Calculated properties

formula & symmetry & functional & result \\
\hline
monoclinic InSn₃C₃N & Pm, No. 6 & PBEsol & unit cell volume 126.4 Å³; number of formula units Z 1 \\
cubic ordered Al₀.₇₅Ga₀.₂₅As & P4̄3m, No. 215 & PET-OMAD-S (machine-learned potential) & unit cell volume (8 atoms) 183.0 Å³ \\
Mg2ZnSi & Amm2 & LDA & unit cell volume (Z = 2) 143.5 Å³; volume per atom 17.94 Å³ \\
triclinic Hf₄CN₂ & P1, No. 1 & PBEsol & unit cell volume 93.06 Å³; number of formula units Z 1 \\